CdZn2W3Ge6 (Fmmm, #69) by PBEsol -> calculated band gap 0.00 eV
OsNa2O4 (P-62m, #189), n-type carriers by HSE06 with spin–orbit coupling (remark: The electrons are so heavy that they may hop rather than move in bands, which the calculation assumes) -> Seebeck coefficient at 300 K (doping 1e+18 per cm³) -777 μV/K, Seebeck coefficient at 300 K (doping 1e+19 per cm³) -578 μV/K, Seebeck coefficient at 300 K (doping 1e+20 per cm³) -380 μV/K, Seebeck coefficient at 300 K (doping 1e+21 per cm³) -182 μV/K
stannite InZn2CuS4, Al-on-Zn substitution, defect formation energy minimized over growth conditions by r2SCAN with HSE06 band edges -> formation energy with Fermi level at valence band top (charge +1) -0.87 eV, formation energy with Fermi level at valence band top (charge 0) 1.15 eV
Ca2Pd2GaAl (Ibam) by r²SCAN -> states at the Fermi level 0.53 per eV per atom
monoclinic Cu2SiS3 (Cc, #9) by HSE06 -> electronic permittivity 6.68, refractive index 2.58, birefringence 0.081, reflectance below the gap 0.195, electronic polarisability 16.3 Å³ per formula unit
MoRh2Pt2 (C2/m) by r²SCAN -> field gradient Vzz (Mo) 0.97 ×10²¹ V/m², field gradient's asymmetry (Mo) 0.88, quadrupole coupling size (Mo) 0.514 MHz, highest NQR line (Mo) 0.139 MHz, field gradient Vzz (Rh) -2.83 ×10²¹ V/m², field gradient's asymmetry (Rh) 0.26
ZnLa2BaS5 (I4/mcm, #140), hole self-trapping by r²SCAN -> trapping energy 0.05 eV, level above valence band 0.48 eV, distortion energy 0.43 eV, hopping barrier 0.05 eV
RhLa2Ca2 (P4/mmm, #123) by r²SCAN -> resistivity times mean free path along worst axis 25.7 ×10⁻¹⁶ Ω m²
Tutton's salt K2Fe(SO4)2·6H2O by r2SCAN+U shifted to the HSE06 gap -> refractive index at long wavelengths 1.52, electronic permittivity 2.30, refractive index at 589 nm 1.53, birefringence at long wavelengths 0.014, birefringence at 589 nm 0.014, Abbe number 74; vs experimental value: refractive index 1.476 (at 589 nm), size of the birefringence 0.021 (monoclinic Tutton's salt, single crystal, at 589 nm)
In5RhBa (P4/mmm, #123) by r²SCAN -> reflectance (450 nm) 56 %, reflectance (550 nm) 65 %, reflectance (633 nm) 70 %, reflectance (650 nm) 70 %
TaTlOBr2Cl2 (C2, #5), neutral Ta-site vacancy, tantalum-rich environment by r2SCAN+rVV10 (remark: ends as another defect, in which one Tl atom has moved into the empty site) -> change of net moment 1 μB
orthorhombic-I ZrO2 (Pbca) by r²SCAN -> bulk modulus 209 GPa; vs experimental value: bulk modulus 290 GPa (OI)
Sc3ZrY4P4 (C2/m, #12) by MACE-MPA-0 (machine-learned potential) -> shear modulus (Hill average) 53.90 GPa, Young's modulus (Hill average) 133.2 GPa, highest zone-centre vibration of the computed cell 257.2 cm⁻¹, energy of mixing from YScP and YZrP in the I4/mmm structure 4.762 meV/atom, Poisson's ratio (Hill average) 0.236, longitudinal speed of sound in a polycrystal 5.750 km/s
SnNi2Tb6 (Immm, #71) by r²SCAN -> resistivity times mean free path along worst axis 39.2 ×10⁻¹⁶ Ω m²
GaNb2P (R-3m, #166) by PBEsol -> resistivity times mean free path, ρλ (mean over directions) 10.73 10⁻¹⁶ Ω m², resistivity times mean free path, ρλ (in the basal plane) 11.31 10⁻¹⁶ Ω m², resistivity times mean free path, ρλ (along c) 9.745 10⁻¹⁶ Ω m², Poisson's ratio (Hill average) 0.315, longitudinal speed of sound in a polycrystal 5.756 km/s, transverse speed of sound in a polycrystal 2.993 km/s
Pt3MnSc2Si4 (P-4m2, #115) by r²SCAN -> plasma frequency 2.72 eV, rms Fermi velocity 3.65 ×10⁵ m/s, resistivity times mean free path 26.7 ×10⁻¹⁶ Ω m², lowest plasma frequency 2.14 eV, highest plasma frequency 2.97 eV, resistivity times mean free path along best axis 23.5 ×10⁻¹⁶ Ω m²
BeTe (R-3m, #166) by HSE12 -> calculated smallest direct gap 3.781 eV; vs experimental value: BeTe (F-43m): smallest direct gap 4.2 eV
C2Sb2O6S2 (C2/c), at 6 GPa by r2SCAN+D4+SOC -> hole mass (harmonic mean over directions) 0.905 m_e
La5Sb3 (P63/mcm) by r2SCAN+rVV10 -> electrons outside the atoms per formula unit 0.21
CaAl2Si2-type Mg2BaAs2 by r2SCAN+rVV10 -> calculated band gap 1.40 eV
SrLiSeBr (R-3m, #166) by r2SCAN+rVV10 shifted to the HSE06 gap -> refractive index at 589 nm (across c) 2.02, refractive index at 589 nm (along c) 2.00
Ni4PbTl3O14 (R-3m, #166) by r2SCAN+DMFT at 600 K -> magnetic ions' share of the states at the poorer edge of the gap by DMFT, taken as 0 if there is no gap or a wide band sets it 2 %
Nb4Ti (R-3m, #166) by r²SCAN -> density of states within about 0.2 eV of the Fermi level 1.405 states/eV per atom
NiBaN (Pnma, #62) by r²SCAN -> elastic constant (C11) 101 GPa, elastic constant (C12) 42.4 GPa, elastic constant (C13) 51.9 GPa, elastic constant (C22) 96.0 GPa, elastic constant (C23) 44.8 GPa, elastic constant (C33) 85.2 GPa